{"formula": "CsRb₂NpCl₈", "sg": "P2/m", "xc": "r²SCAN+rVV10", "modulus of the Np atomic spin moment with SO coupling [μ_B]": 2.46, "modulus of the Cl atomic spin moment with SO coupling [μ_B]": 0.02, "net μ_spin (SOC) [μB per formula unit]": 2.53}
{"formula": "FeSbO2At", "sg": "P21/m", "xc": "r²SCAN+rVV10", "modulus of the Fe atomic spin moment with SO coupling [μ_B]": 3.23}
{"formula": "Ti3Ir2Sn3", "sg": "P-62m", "xc": "r²SCAN", "modulus of the Ti atomic spin moment with SO coupling [μ_B]": 0.29, "net μ_spin (SOC) [μB per formula unit]": 0.34}
{"formula": "PdV₂Te₄", "sg": "I4₁/amd", "xc": "r²SCAN+rVV10", "modulus of the V atomic spin moment with SO coupling [μ_B]": 2.02}
{"formula": "Ni₁₄PtAu", "sg": "Amm2", "xc": "r²SCAN", "modulus of the Pt atomic spin moment with SO coupling [μ_B]": 0.29, "net μ_spin (SOC) [μB per formula unit]": 10.96}
{"formula": "AgCuNpCl6", "sg": "P-31c", "xc": "r²SCAN+U+rVV10", "modulus of the Np atomic spin moment with SO coupling [μ_B]": 2.74, "net μ_spin (SOC) [μB per formula unit]": 2.87}
{"formula": "CsPuVI₆", "sg": "P312", "xc": "r²SCAN+U", "modulus of the Pu atomic spin moment with SO coupling [μ_B]": 4.77, "modulus of the V atomic spin moment with SO coupling [μ_B]": 2.72, "net μ_spin (SOC) [μB per formula unit]": 7.86}
{"formula": "TaMn₄Zn", "sg": "F4̄3m", "xc": "r²SCAN", "modulus of the Mn atomic spin moment with SO coupling [μ_B]": 2.39}
{"formula": "Ni₂Pd₉Pt", "sg": "P4/mmm", "xc": "r²SCAN", "modulus of the Ni atomic spin moment with SO coupling [μ_B]": 1.12, "modulus of the Pt atomic spin moment with SO coupling [μ_B]": 0.33, "net μ_spin (SOC) [μB per formula unit]": 5.40}
{"formula": "Ac₄CoCl₅", "sg": "Immm", "xc": "r²SCAN+rVV10", "modulus of the Co atomic spin moment with SO coupling [μ_B]": 1.00}
{"formula": "NpCu₂Ge₂", "sg": "I4/mmm", "xc": "r²SCAN", "modulus of the Np atomic spin moment with SO coupling [μ_B]": 3.54}
{"formula": "MnPt2Cu", "sg": "P4/mmm", "xc": "r²SCAN", "modulus of the Mn atomic spin moment with SO coupling [μ_B]": 4.02}